Simulation summary

With r2SCAN+rVV10, we obtain for InOBr in Pmmn a vibrational free energy (50 K) of 42 meV/atom, a vibrational free energy (100 K) of 38 meV/atom, a vibrational free energy (200 K) of 20 meV/atom, a vibrational free energy (298 K) of -7 meV/atom, a vibrational free energy (600 K) of -132 meV/atom and a vibrational free energy (1000 K) of -355 meV/atom.

With r2SCAN+rVV10, we obtain for SrPbSiS4 in P21/m an energy above hull of 14 meV/atom, a cohesive energy of 4.45 eV/atom, a density of 4.44 g/cm³ and a formation energy with spin-orbit coupling of -1.242 eV/atom.

With DFT (r2SCAN), we obtain for orthorhombic Ga$_2$Mg$_5$Ba in Immm, No. 71 an elastic constant (C44) of 13.6 GPa, an elastic constant (C55) of 37.5 GPa and an elastic constant (C66) of 39.4 GPa.

With DFT (r2SCAN), we obtain for half-Heusler ScPdBi in F-43m (remark: signs depend on the cell's orientation) a piezoelectric stress coefficient (e14) of 0.16 C/m².

Calculations on monoclinic Ta$_2$Pr$_2$O$_7$Cl$_2$ in C2/m, No. 12 with DFT (r2SCAN) yield an electrons per atom (filled shells, Cl 3p) of 5.4 and a band centre from the valence band top (filled shells, Cl 3p) of -1.46 eV.

With r2SCAN+U, we obtain for CrP4O11 in P21/c an energy above hull of 67 meV/atom and a density of 2.77 g/cm³.

With r2SCAN+rVV10, we obtain for triclinic C$_{12}$H$_{11}$NO$_2$ in P$\bar{1}$, No. 2 an energy above hull of 225 meV/atom, a cohesive energy of 5.08 eV/atom and a density of 1.38 g/cm³.

Calculations on hexagonal MoN$_2$ in P$\bar{6}$m2, No. 187 (temp. 600 K) with DFT (r2SCAN) yield a cubic forces at classical thermal displacements percent of harmonic of 14, a four phonon percent of heat carrying phonons scattering of 2 and a tunnelling percent of conductivity of 0.00.

With r2SCAN with spin–orbit coupling, we obtain for tetragonal BiGaCo$_2$Nb$_2$ in I$\bar{4}$2d, No. 122 a valence spin splitting of 0.00 meV, a conduction spin splitting of 0.00 meV and a conduction spin splitting coefficient α of 0.11 eV Å.

Calculations on monolayer ZrSe3 on MoSi2(110) with r2SCAN+rVV10 (remark: the sheet didn't stay whole) yield a unrelaxed work of separation of 1.490 J/m², a spacing of 2.656 Å, a work function of the contact of 4.187 eV and a change of vacuum level on adding the sheet of 0.792 eV.

Calculations on antisite Mg on the Zn sublattice in orthorhombic ZnMg$_2$SeS$_2$ in Cmc2$_1$, No. 36 (in the growth limit that most favours this defect) with r2SCAN with HSE06 band edges yield a formation energy with Fermi level at valence band top (charge 0) of -0.09 eV.

With r2SCAN+U, we obtain for BaCoP2O7 in P-1 a Curie Weiss temperature of -5.3 K.